Task: estimate the r2SCAN+rVV10 result for yttrium oxybromide (#59).
Answer: volumetric mass density 4.32 g/cm^3 and cohesive energy 6.07 eV/atom

Task: estimate the r2SCAN result for Cu1 La5 S4 (#8).
Answer: volumetric mass density 5.67 g/cm^3, E<sub>compound</sub> − E<sub>competing</sub> phases 25 meV per atom, cohesive energy 5.49 eV/atom and total density of states (TDOS) at E<sub>F</sub> 0.64 per eV per atom

Q: What does r2SCAN give for Ba6 Ga4 O15 Pr2 (#36) (non-spin-polarized)?
A: The volumetric mass density is 6.31 g/cm^3.

Q: What does r2SCAN+U give for Ag1 Cl6 Cr1 K2 (#164)?
A: The volumetric mass density is 2.72 g/cm^3 and the E<sub>compound</sub> − E<sub>competing</sub> phases is 15 meV per atom.

Q: What does r2SCAN+rVV10 give for H1 Na1 O3 Si1 (#1)?
A: The volumetric mass density is 2.43 g/cm^3 and the cohesive energy is 5.13 eV/atom.

Task: estimate the r2SCAN result for orthorhombic perovskite copper selenite.
Answer: volumetric mass density 5.37 g/cm^3, E<sub>compound</sub> − E<sub>competing</sub> phases 15 meV per atom and cohesive energy 3.76 eV/atom

Task: estimate the r2SCAN result for Ba4 Ca1 In2 Pt1 (#69) (non-spin-polarized).
Answer: volumetric mass density 5.25 g/cm^3, cohesive energy 3.12 eV/atom and total density of states (TDOS) at E<sub>F</sub> 0.805 per eV per atom

Q: What does r2SCAN give for Bi1 Rb1 Te2 (#166)?
A: The volumetric mass density is 5.82 g/cm^3 and the cohesive energy is 2.62 eV/atom.

Task: estimate the r2SCAN+U result for F6 Li1 V2 (#149).
Answer: volumetric mass density 3.75 g/cm^3

Q: What does r2SCAN give for As4 Mn4 Ni5 (#215)?
A: The volumetric mass density is 7.41 g/cm^3, the E<sub>compound</sub> − E<sub>competing</sub> phases is 61 meV per atom, the cohesive energy is 4.00 eV/atom and the total density of states (TDOS) at E<sub>F</sub> is 0.52 per eV per atom.

Q: What does PBEsol give for Ag1 Ti2 (#139)?
A: The volumetric mass density is 6.811 g/cm^3, the mean nearest-neighbor separation is 2.806 Å, the a-axis lattice constant is 2.892 Å, the lattice constant c is 11.87 Å and the ⟨d<sub>NN</sub>⟩ (Ag site, 12-fold coordination) is 2.888 Å.
Measurements on it find a = 2.96, c = 11.85 Å (MoSi2 type (C11b), converted to the accepted unit cell).

Q: What does PBEsol give for Li2Er4H4S5 (R-3m)?
A: The volumetric mass density is 6.67 g/cm^3.

Q: What does r2SCAN+rVV10 give for CaWP2 (P63/mmc)?
A: The volumetric mass density is 6.60 g/cm^3, the E<sub>compound</sub> − E<sub>competing</sub> phases is 61 meV per atom, the cohesive energy is 5.23 eV/atom and the total density of states (TDOS) at E<sub>F</sub> is 0.06 per eV per atom.

Task: estimate the r2SCAN+U result for Ca2 Fe3 O8 (#1).
Answer: volumetric mass density 4.05 g/cm^3 and E<sub>compound</sub> − E<sub>competing</sub> phases 59 meV per atom

Q: What does r2SCAN give for KAl2PS6 (I4cm)?
A: The volumetric mass density is 1.91 g/cm^3, the E<sub>compound</sub> − E<sub>competing</sub> phases is -18 meV per atom and the cohesive energy is 3.95 eV/atom.

Q: What does r2SCAN+D3 give for MgF<sub>2</sub>·4H<sub>2</sub>O (#14)?
A: The volumetric mass density is 1.79 g/cm^3.

Task: estimate the r2SCAN+rVV10 result for Mn3 Ni2 O12 V3 (#146).
Answer: volumetric mass density 5.35 g/cm^3, E<sub>compound</sub> − E<sub>competing</sub> phases 27 meV per atom, cohesive energy 5.65 eV/atom and total density of states (TDOS) at E<sub>F</sub> 0.37 per eV per atom

Task: estimate the r2SCAN+rVV10 result for C6 Ca2 Fe1 N6 (#162).
Answer: volumetric mass density 2.10 g/cm^3, E<sub>compound</sub> − E<sub>competing</sub> phases 158 meV per atom and cohesive energy 6.06 eV/atom

Q: What does r2SCAN give for lead fluorosilicate (#166)?
A: The volumetric mass density is 6.01 g/cm^3, the E<sub>compound</sub> − E<sub>competing</sub> phases is -54 meV per atom and the cohesive energy is 4.75 eV/atom.

Q: What does r2SCAN give for UAu2Al2 (P4/nmm)?
A: The volumetric mass density is 11.43 g/cm^3, the E<sub>compound</sub> − E<sub>competing</sub> phases is -56 meV per atom, the cohesive energy is 4.43 eV/atom and the total density of states (TDOS) at E<sub>F</sub> is 0.62 per eV per atom.

Task: estimate the r2SCAN result for Ga2 Mn3 Si1 Y3 (#189).
Answer: volumetric mass density 5.49 g/cm^3, cohesive energy 4.14 eV/atom and total density of states (TDOS) at E<sub>F</sub> 0.413 per eV per atom

Q: What does r2SCAN+U+rVV10 give for K3 Mn5 Na2 O10 (#59)?
A: The volumetric mass density is 4.13 g/cm^3 and the E<sub>compound</sub> − E<sub>competing</sub> phases is 10 meV per atom.

Task: estimate the r2SCAN+rVV10 result for Cl4 Mg1 Ra1 (#88).
Answer: volumetric mass density 3.65 g/cm^3, E<sub>compound</sub> − E<sub>competing</sub> phases 43 meV per atom and cohesive energy 4.01 eV/atom

Q: What does r2SCAN+D4 give for lutetium hydroxide (#9)?
A: The volumetric mass density is 5.76 g/cm^3.